With GGA-PBEsol, we obtain for NiAgTe (space group P4/nmm) a basal-plane ρλ of 12.55 10⁻¹⁶ Ω m², a ρ × λ parallel to the c axis of 15.26 10⁻¹⁶ Ω m², a polycrystalline Poisson's ratio ν (Hill average) of 0.400, a longitudinal wave speed cL in a polycrystal of 3.714 km/s, an aggregate shear-wave velocity VS of 1.518 km/s and a ΘD (elastic) of 195.4 K.
Calculations on WO2 (tungsten dioxide) (space group Fm-3m) (+0.5% biaxial strain parallel to (001)) with GGA-PBEsol yield a basal-plane ρλ of 5.937 10⁻¹⁶ Ω m², a ρ × λ parallel to the c axis of 5.376 10⁻¹⁶ Ω m², a strain energy Es of 0.148 meV per atom and a mean in-plane stress σ∥ (positive = tensile) of 0.654 GPa.
With r²SCAN, we obtain for Pd2AgGa (space group P4/mmm) a basal-plane ρλ of 12.25 10⁻¹⁶ Ω m² and a ρ × λ parallel to the c axis of 9.524 10⁻¹⁶ Ω m².